Computed values

[DFT (r2SCAN)] orthorhombic As6Ir2Ni4Sr3 [Immm, no. 71]: electrons per atom (filled shells, Ni 3d) = 8.9, band centre from the Fermi level (filled shells, Ni 3d) = -2.25 eV, electrons per atom (filled shells, Ir 5d) = 8.1, band centre from the Fermi level (filled shells, Ir 5d) = -3.31 eV, electrons per atom (filled shells, As 4s) = 1.7, band centre from the Fermi level (filled shells, As 4s) = -11.92 eV